Calculated properties

## K3Na3La4O9 (R3m)
DFT-LDA results
volume: 16.2 Å³/atom

## InRbP2Se6 (P312, No. 149)
HSE06 hybrid DFT results
volume: 33.0 Å³/atom